Simulation summary

- CeK₃La₂Te₆ [C2/m]: r²SCAN+rVV10 shifted to the HSE06 gap calculated blueshift of the absorption onset from the bandgap 1.42 eV, direct-transition absorption onset at α = 10 × 10⁴ cm⁻¹ 4.02 eV, direct-transition absorption coefficient α(589 nm) 0.00 per μm, limiting efficiency of a 0.5-micrometre-thick solar cell based on the direct absorption spectrum 2.2 %
- C15H16N2O4 [P-1]: r²SCAN+rVV10 C 2p electron count per atom (filled states) 2.7, centroid of the occupied C 2p PDOS (E_VBM = 0) -4.74 eV, H 1s electron count per atom (filled states) 0.6, centroid of the occupied H 1s PDOS (E_VBM = 0) -5.82 eV, O 2p electron count per atom (filled states) 4.7, centroid of the occupied O 2p PDOS (E_VBM = 0) -3.49 eV
- Gd₂O₅Ti [Pnma], at 600 kelvin: r2SCAN meta-GGA κph ∥ a 2.8 W/(m·K), lattice thermal conductivity along [010] 4.8 W/(m·K), lattice thermal conductivity along [001] 3.0 W/(m·K)
- yttrium hydride oxide [R3̄m]: r2SCAN meta-GGA formation energy from the elements -2.48 eV per atom